We ran DFT-PBE on CsSrCu8 (Cmcm) and found that its net magnetic moment is 0.00 μB/formula unit.
When NbCrCo2 (Cmcm) is calculated with DFT-r2SCAN, the net magnetic moment is 5.1 μB/formula unit.
We ran DFT-PBEsol on Zr3Rh2In2 (I4/mmm) and found that its net magnetic moment is 0.00 μB/formula unit.
We ran DFT-PBEsol on CsNdO2 (R-3m) (remark: another spin order may be lower) and found that its net magnetic moment is 3.0 μB/formula unit.